Computed values

[DFT-r2SCAN] MgIr2Cu (C2/m): principal component of the electric field gradient at the magnesium site = -2.33 ×10²¹ V/m², Mg quadrupolar asymmetry parameter ηQ = 0.32, unsigned quadrupole coupling constant (QCC) of Mg = 11.2 MHz, highest Mg NQR frequency = 3.29 MHz, principal component of the electric field gradient at the copper site = -4.42 ×10²¹ V/m², Cu quadrupolar asymmetry parameter ηQ = 0.46
[DFT-r2SCAN] YPtGeSi (Cmcm, #63): principal component of the electric field gradient at the silicon site = -2.60 ×10²¹ V/m², Si quadrupolar asymmetry parameter ηQ = 0.23
[r2SCAN+U] SrPaMo2O8 (I-4): principal component of the electric field gradient at the strontium site = -0.071 ×10²¹ V/m², Sr quadrupolar asymmetry parameter ηQ = 0.00, unsigned quadrupole coupling constant (QCC) of Sr = 0.524 MHz, highest Sr NQR frequency = 0.087 MHz
[DFT-r2SCAN] Ti4AuSiC2 (P-6m2): principal component of the electric field gradient at the silicon site = -8.35 ×10²¹ V/m², Si quadrupolar asymmetry parameter ηQ = 0.00, principal component of the electric field gradient at the carbon site = 0.14 ×10²¹ V/m², C quadrupolar asymmetry parameter ηQ = 0.00
[DFT-r2SCAN] Zr5Ga3S (P6_3/mcm, #193): principal component of the electric field gradient at the gallium site = 4.96 ×10²¹ V/m², Ga quadrupolar asymmetry parameter ηQ = 0.30, unsigned quadrupole coupling constant (QCC) of Ga = 20.5 MHz, highest Ga NQR frequency = 10.4 MHz, principal component of the electric field gradient at the sulfur site = -2.90 ×10²¹ V/m², S quadrupolar asymmetry parameter ηQ = 0.00
[DFT-r2SCAN] Sr10Al2ClF25 (Fd-3m, #227): principal component of the electric field gradient at the aluminum site = 0.29 ×10²¹ V/m², Al quadrupolar asymmetry parameter ηQ = 0.00, unsigned quadrupole coupling constant (QCC) of Al = 1.04 MHz, highest Al NQR frequency = 0.313 MHz, principal component of the electric field gradient at the chlorine site = 0.00 ×10²¹ V/m²
[DFT-r2SCAN] Li2(SH)(SeH) (Pm, #6): principal component of the electric field gradient at the sulfur site = 17.7 ×10²¹ V/m², S quadrupolar asymmetry parameter ηQ = 0.14, unsigned quadrupole coupling constant (QCC) of S = 29.7 MHz, highest S NQR frequency = 14.9 MHz
[r2SCAN+rVV10] C15H17FN2O2 (P-1): principal component of the electric field gradient at the fluorine site = 27.8 ×10²¹ V/m², F quadrupolar asymmetry parameter ηQ = 0.15
[r2SCAN+rVV10] HgMnSe2 (R-3m, #166): principal component of the electric field gradient at the manganese site = 0.01 ×10²¹ V/m², Se quadrupolar asymmetry parameter ηQ = 0.00
[r2SCAN+U] Ra2LuMoO6 (Immm, #71): principal component of the electric field gradient at the radium site = -6.63 ×10²¹ V/m², Ra quadrupolar asymmetry parameter ηQ = 0.31, principal component of the electric field gradient at the lutetium site = -3.97 ×10²¹ V/m², Lu quadrupolar asymmetry parameter ηQ = 0.44, unsigned quadrupole coupling constant (QCC) of Lu = 335 MHz, highest Lu NQR frequency = 70.3 MHz
[r2SCAN+U] Bi2NiCrO6 (P2_1/c, #14): principal component of the electric field gradient at the bismuth site = -14.5 ×10²¹ V/m², Bi quadrupolar asymmetry parameter ηQ = 0.41, unsigned quadrupole coupling constant (QCC) of Bi = 148 MHz, highest Bi NQR frequency = 24.3 MHz, principal component of the electric field gradient at the nickel site = -0.96 ×10²¹ V/m², Ni quadrupolar asymmetry parameter ηQ = 0.15
[DFT-r2SCAN] TiCuAs2 (P4/nmm, #129): principal component of the electric field gradient at the titanium site = -0.82 ×10²¹ V/m², Ti quadrupolar asymmetry parameter ηQ = 0.00, unsigned quadrupole coupling constant (QCC) of Ti = 4.89 MHz, highest Ti NQR frequency = 1.05 MHz, principal component of the electric field gradient at the copper site = 0.89 ×10²¹ V/m², Cu quadrupolar asymmetry parameter ηQ = 0.00
[DFT-r2SCAN] YAu3Zn9 (C2/m, #12): principal component of the electric field gradient at the yttrium site = 1.22 ×10²¹ V/m²
[DFT-r2SCAN] BaPdIn2Ge (I4mm, #107): principal component of the electric field gradient at the barium site = 6.98 ×10²¹ V/m², Ba quadrupolar asymmetry parameter ηQ = 0.00, unsigned quadrupole coupling constant (QCC) of Ba = 39.8 MHz, highest Ba NQR frequency = 19.9 MHz, principal component of the electric field gradient at the palladium site = -3.66 ×10²¹ V/m², Pd quadrupolar asymmetry parameter ηQ = 0.00
[DFT-r2SCAN] Mg2MnPd9 (P4/mmm, #123): principal component of the electric field gradient at the magnesium site = 0.02 ×10²¹ V/m², principal component of the electric field gradient at the manganese site = -0.26 ×10²¹ V/m², Mn quadrupolar asymmetry parameter ηQ = 0.00, unsigned quadrupole coupling constant (QCC) of Mn = 2.07 MHz, highest Mn NQR frequency = 0.622 MHz
[r2SCAN+rVV10] CsSnSbSe3 (P21/m): principal component of the electric field gradient at the antimony site = -4.63 ×10²¹ V/m², Sb quadrupolar asymmetry parameter ηQ = 0.07, unsigned quadrupole coupling constant (QCC) of Sb = 60.8 MHz, highest Sb NQR frequency = 18.2 MHz